NbP (001) on a CaO (100) substrate by r²SCAN+rVV10 → shortest distance across 2.20 Å
Lu3B5O12(101) surface (Pmna) by r2SCAN meta-GGA → surface energy 1.57 J/m2